| compound | space group | theory | remark | result |
|---|---|---|---|---|
| strontium zinc niobate | P-3m1, No. 164 | r²SCAN | - | elastic constant C11 260 GPa; elastic constant C12 110 GPa; elastic constant C13 101 GPa; elastic constant C33 274 GPa; elastic constant C44 55.7 GPa; elastic constant C14 15.8 GPa |
| Ti3CrPt12 | P4/mmm, No. 123 | r²SCAN | - | elastic constant C11 357 GPa; elastic constant C12 197 GPa; elastic constant C13 194 GPa; elastic constant C33 355 GPa; elastic constant C44 133 GPa; elastic constant C66 140 GPa |
| C4H5ON2I | P-1 | r2SCAN+rVV10 | - | elastic constant C11 23.6 GPa; elastic constant C12 10.3 GPa; elastic constant C13 11.4 GPa; elastic constant C22 30.2 GPa; elastic constant C23 4.4 GPa; elastic constant C33 16.0 GPa |
| MgZrTi | P4/nmm | r²SCAN | - | elastic constant C11 137 GPa; elastic constant C12 35.8 GPa; elastic constant C13 43.4 GPa; elastic constant C33 127 GPa; elastic constant C44 52.2 GPa; elastic constant C66 0.3 GPa |
| PdC10N2H10Cl2 | P-1 | r2SCAN+rVV10 | - | elastic constant C24 0.7 GPa; elastic constant C25 -3.1 GPa; elastic constant C26 -5.7 GPa; elastic constant C34 0.6 GPa; elastic constant C35 -1.5 GPa; elastic constant C36 0.7 GPa |
| SrAg2PdF6 | P21/c | r²SCAN | - | elastic constant C44 9.5 GPa; elastic constant C55 21.4 GPa; elastic constant C66 14.3 GPa; elastic constant C15 18.6 GPa; elastic constant C25 1.3 GPa; elastic constant C35 14.1 GPa |
| La5Mg4Zn4 | I4/m | r²SCAN | - | elastic constant C11 56.8 GPa; elastic constant C12 42.1 GPa; elastic constant C13 29.0 GPa; elastic constant C33 65.5 GPa; elastic constant C44 27.4 GPa; elastic constant C66 22.9 GPa |
| MgZrIrCu | F-43m, No. 216 | r²SCAN | - | elastic constant C11 179 GPa; elastic constant C12 130 GPa; elastic constant C44 72.4 GPa |
| bismuth scandate | P2_1/c, No. 14 | r²SCAN | - | elastic constant C46 -9.3 GPa |
| Ca2Pd3ZnGa4 | P-4m2, No. 115 | r²SCAN | - | elastic constant C11 111 GPa; elastic constant C12 58.5 GPa; elastic constant C13 86.2 GPa; elastic constant C33 113 GPa; elastic constant C44 21.8 GPa; elastic constant C66 15.2 GPa |
| TiMoAl2 | P4/mmm, No. 123 | r²SCAN | elastically unstable | elastic constant C11 143 GPa; elastic constant C12 215 GPa; elastic constant C13 106 GPa; elastic constant C33 250 GPa; elastic constant C44 118 GPa; elastic constant C66 148 GPa |
| Zn2Co3O8 | P-1, No. 2 | r2SCAN+U | - | elastic constant C24 -20.4 GPa; elastic constant C25 -7.5 GPa; elastic constant C26 -4.1 GPa; elastic constant C34 57.9 GPa; elastic constant C35 0.4 GPa; elastic constant C36 2.2 GPa |
| Hf3TiSi4 | Pm, No. 6 | r²SCAN | - | elastic constant C11 329 GPa; elastic constant C12 81.8 GPa; elastic constant C13 85.1 GPa; elastic constant C22 269 GPa; elastic constant C23 119 GPa; elastic constant C33 249 GPa |
| Sc3Mn2IrGe3 | Amm2, No. 38 | r²SCAN | - | elastic constant C11 189 GPa; elastic constant C12 58.8 GPa; elastic constant C13 82.5 GPa; elastic constant C22 186 GPa; elastic constant C23 65.0 GPa; elastic constant C33 219 GPa |
| CrRuO4 | I41md | r2SCAN+U | - | elastic constant C11 465 GPa; elastic constant C12 27.6 GPa; elastic constant C13 163 GPa; elastic constant C33 379 GPa; elastic constant C44 118 GPa; elastic constant C66 21.7 GPa |
| NbMnPd6 | P4/mmm, No. 123 | r²SCAN | - | elastic constant C11 309 GPa; elastic constant C12 95.5 GPa; elastic constant C13 150 GPa; elastic constant C33 272 GPa; elastic constant C44 114 GPa; elastic constant C66 53.9 GPa |